r2SCAN+rVV10 gives Cu4TiTe4 (I-42m) a volume of the unit cell (Z = 2) of 420.1 Å³.
SCAN predicts that PtAl2 (I4/mmm) has a volume of the unit cell (6 atoms) of 87.81 Å³.
PET-MAD-S 1.6 (machine-learned potential) gives Pb₅S₃Te₂ (R3̄m) a volume of the unit cell (hexagonal axes) of 898.1 Å³ and a number of formula units Z of 3.
r²SCAN gives Ca₄Y₄Mn₂Fe₂GaZr₃O₂₄ (Cc) a volume of the unit cell of 1878 Å³, a number of atoms in the cell of 160 and a volume per atom of 11.74 Å³.